First-principles data

We ran r²SCAN+U on CrWO₄ (I4₁md) and found that its calculated smallest valence-to-conduction band separation at the same k-point is 1.50 eV.